Ti3Pd2In2 (space group R-3m); DFT (r2SCAN); imaginary part of the dielectric constant due to interband transitions at 3 eV 15; imaginary part of the dielectric constant due to interband transitions at 5 eV 10
LaIrAl4 (space group Pmma); DFT (r2SCAN); elastic constant C44 70.6 GPa; elastic constant C55 45.0 GPa; elastic constant C66 87.5 GPa